antifluorite lithium sulfide, P = 15 GPa; WC; calculated smallest direct gap 4.975 eV
orthorhombic Sr3In2P4 [Pnnm]; r²SCAN; electronic permittivity 8.41; lowest optical vibration at Γ 41 cm⁻¹; highest vibration at Γ, with the longitudinal shift 327 cm⁻¹; mean frequency of the polar vibrations 138 cm⁻¹